Calculated properties

With r2SCAN+SOC, we obtain for holes in Ta₂O₅ (tantalum pentoxide) (space group Pmma, #51) a Seebeck coefficient α for a doping density of 1e+18/cm³ at room temperature of 586 μV K⁻¹, a Seebeck coefficient α for a doping density of 1e+19/cm³ at room temperature of 389 μV K⁻¹, a Seebeck coefficient α for a doping density of 1e+20/cm³ at room temperature of 201 μV K⁻¹ and a Seebeck coefficient α for a doping density of 1e+21/cm³ at room temperature of 68 μV K⁻¹.

With r2SCAN+SOC, we obtain for holes in C₈H₁₀K₄O₁₃ (space group C2, #5) (remark: The holes are so heavy that they may hop rather than move in bands, which the calculation assumes) a Seebeck coefficient α for a doping density of 1e+18/cm³ at room temperature of 711 μV K⁻¹, a Seebeck coefficient α for a doping density of 1e+19/cm³ at room temperature of 512 μV K⁻¹, a Seebeck coefficient α for a doping density of 1e+20/cm³ at room temperature of 314 μV K⁻¹ and a Seebeck coefficient α for a doping density of 1e+21/cm³ at room temperature of 117 μV K⁻¹.